When AlSb (space group F-43m) is calculated with MACE-MPA-0 (machine-learned potential), the unit-cell volume is 239.3 Å³, the number of atoms in the cell is 8 and the volume per atom is 29.91 Å³.
We ran r2SCAN+U on lutetium tungsten oxide (LuWO4) (space group P2/c) and found that its unit-cell volume (12 atoms) is 141.4 Å³ and its volume per atom is 11.78 Å³.